Simulation summary

Within r²SCAN, Ni9Sn2Te2 [I4mm] is found to have a ρ_calc of 9.12 g/cm3, a formation energy ΔEcp relative to the most competing phases of 27 meV atom⁻¹, a cohesive energy per atom of 4.21 eV atom⁻¹ and a Fermi-level density of states of 0.45 per eV per atom.

Ac2MgTl [#225] was studied in PBE, where its ρ_calc equals 8.06 g/cm3, its formation energy ΔEcp relative to the most competing phases equals 27 meV atom⁻¹, its cohesive energy per atom equals 2.94 eV atom⁻¹ and its Fermi-level density of states equals 1.10 per eV per atom.

CsMnVO4 [#82] was studied in r2SCAN+U, where its ρ_calc equals 3.48 g/cm3.

radium iodide [#225] was studied in r2SCAN+rVV10, where its ρ_calc equals 5.35 g/cm3 and its cohesive energy per atom equals 3.56 eV atom⁻¹. Experiment gives RaI2 (BaI2 type, orthorhombic, Pnma) a density of 5.83 g/cm³ (X-ray diffraction).

Within r2SCAN+rVV10, NaBiF6 [R-3] is found to have a ρ_calc of 4.88 g/cm3, a formation energy ΔEcp relative to the most competing phases of -69 meV atom⁻¹ and a cohesive energy per atom of 3.49 eV atom⁻¹.

Within PBE, YNi2Ge2 [#139] (spin polarisation off) is found to have a ρ_calc of 7.17 g/cm3, a cohesive energy per atom of 4.93 eV atom⁻¹ and a Fermi-level density of states of 0.66 per eV per atom.

Within r²SCAN, Na2ZnTiO4 [#13] is found to have a ρ_calc of 4.36 g/cm3, a formation energy ΔEcp relative to the most competing phases of 32 meV atom⁻¹ and a cohesive energy per atom of 4.83 eV atom⁻¹.

Within r²SCAN, La3SiBi2 [#12] is found to have a ρ_calc of 7.10 g/cm3, a formation energy ΔEcp relative to the most competing phases of 65 meV atom⁻¹, a cohesive energy per atom of 4.58 eV atom⁻¹ and a Fermi-level density of states of 0.19 per eV per atom.

Within PBE, LaNi4B [#191] is found to have a ρ_calc of 8.06 g/cm3, a formation energy ΔEcp relative to the most competing phases of -15 meV atom⁻¹, a cohesive energy per atom of 5.33 eV atom⁻¹ and a Fermi-level density of states of 0.43 per eV per atom.

Within r2SCAN+D4, β-tellurium monoiodide [#12] is found to have a ρ_calc of 5.32 g/cm3 and a formation energy ΔEcp relative to the most competing phases of -4 meV atom⁻¹. As measured, it has a density of 5.57 g/cm³ (β, single crystal, observed density, direct density measurement).

KMn4AsTe3 [#38] was studied in r2SCAN+rVV10, where its ρ_calc equals 4.38 g/cm3, its formation energy ΔEcp relative to the most competing phases equals 37 meV atom⁻¹ and its cohesive energy per atom equals 3.46 eV atom⁻¹.

Within r²SCAN, cerium nickel borocarbide [#139] is found to have a ρ_calc of 7.25 g/cm3, a formation energy ΔEcp relative to the most competing phases of -35 meV atom⁻¹, a cohesive energy per atom of 6.06 eV atom⁻¹ and a Fermi-level density of states of 0.65 per eV per atom.

Within r2SCAN+U, Li5Fe3F12 [#1] is found to have a ρ_calc of 3.45 g/cm3 and a formation energy ΔEcp relative to the most competing phases of 19 meV atom⁻¹.

Within PBEsol, Ga4PN3 [#215] is found to have a ρ_calc of 5.479 g/cm3, a mean nearest-neighbour distance of 2.032 Å, a unit-cell edge length a of 4.742 Å, a mean nearest-neighbour (NN) distance of phosphorus for a coordination number of 4 of 2.213 Å and a mean nearest-neighbour (NN) distance of nitrogen for a coordination number of 4 of 2.006 Å.

Within r²SCAN, Gd2ReC2 [#62] is found to have a ρ_calc of 10.20 g/cm3 and a cohesive energy per atom of 6.63 eV atom⁻¹.

BaZnAl2Si [#107] was studied in r²SCAN, where its ρ_calc equals 4.39 g/cm3, its cohesive energy per atom equals 3.40 eV atom⁻¹ and its Fermi-level density of states equals 0.272 per eV per atom.

LaIrGa2 [#63] (spin polarisation off) was studied in PBE, where its ρ_calc equals 9.51 g/cm3, its cohesive energy per atom equals 4.91 eV atom⁻¹ and its Fermi-level density of states equals 0.67 per eV per atom.

Within r²SCAN, Ca2Hf3Sb2O13 [#2] (spin polarisation off) is found to have a ρ_calc of 6.94 g/cm3 and a cohesive energy per atom of 6.16 eV atom⁻¹.

NaMnO(PO4) [#15] was studied in r²SCAN, where its ρ_calc equals 3.79 g/cm3, its formation energy ΔEcp relative to the most competing phases equals 1 meV atom⁻¹ and its cohesive energy per atom equals 4.99 eV atom⁻¹.

CaLaInBr6 [#174] was studied in r²SCAN, where its ρ_calc equals 4.78 g/cm3, its formation energy ΔEcp relative to the most competing phases equals 29 meV atom⁻¹ and its cohesive energy per atom equals 3.76 eV atom⁻¹.

Na2MnO4 [Cmcm] was studied in r2SCAN+U, where its ρ_calc equals 2.91 g/cm3.

Within PBEsol, Si2SSe3 [#5] is found to have a ρ_calc of 3.667 g/cm3, a mean nearest-neighbour distance of 2.232 Å, a unit-cell edge length a of 8.107 Å, a lattice constant b of 8.960 Å, a unit-cell edge length c of 8.109 Å and a lattice angle β of the conventional cell of 91.06 °.

Within PBE, iridium(III) sulfide [#60] (spin polarisation off) is found to have a ρ_calc of 9.98 g/cm3 and a cohesive energy per atom of 5.14 eV atom⁻¹. As measured, Ir2S3 (Pbcn) has a cohesive energy of 5.06 eV per atom. As measured, Ir2S3 (orthorhombic, Pbcn) has a density of 10.2 g/cm³ (298 K).

Within r2SCAN+U, KU2O6 [#139] is found to have a ρ_calc of 6.70 g/cm3 and a formation energy ΔEcp relative to the most competing phases of 34 meV atom⁻¹.

CaEr2O4 [#62] was studied in r²SCAN, where its ρ_calc equals 7.76 g/cm3 and its formation energy ΔEcp relative to the most competing phases equals 47 meV atom⁻¹.

Li5Ti3O8 [R-3m] was studied in r2SCAN+U, where its ρ_calc equals 3.58 g/cm3, its formation energy ΔEcp relative to the most competing phases equals 34 meV atom⁻¹ and its Fermi-level density of states equals 0.15 per eV per atom.

VReF6 [#148] was studied in r2SCAN+U, where its ρ_calc equals 5.32 g/cm3.

Within r²SCAN, Y4Rh9Si5 [R-3m] is found to have a ρ_calc of 8.06 g/cm3, a formation energy ΔEcp relative to the most competing phases of 27 meV atom⁻¹, a cohesive energy per atom of 6.01 eV atom⁻¹ and a Fermi-level density of states of 0.43 per eV per atom.

BiRhO3 [Pnma] was studied in r²SCAN, where its ρ_calc equals 9.82 g/cm3, its formation energy ΔEcp relative to the most competing phases equals 25 meV atom⁻¹ and its cohesive energy per atom equals 4.32 eV atom⁻¹.

AcPdGe [#194] was studied in r²SCAN, where its ρ_calc equals 9.02 g/cm3, its cohesive energy per atom equals 4.80 eV atom⁻¹ and its Fermi-level density of states equals 0.781 per eV per atom.

Within r²SCAN, LiMnH2 [R-3m] is found to have a ρ_calc of 3.29 g/cm3, a cohesive energy per atom of 2.52 eV atom⁻¹ and a Fermi-level density of states of 0.133 per eV per atom.

Within r2SCAN+U, alpha-manganese dioxide is found to have a ρ_calc of 4.27 g/cm3 and a formation energy ΔEcp relative to the most competing phases of 8 meV atom⁻¹. When it is measured, the density is 4.21 g/cm³ (α).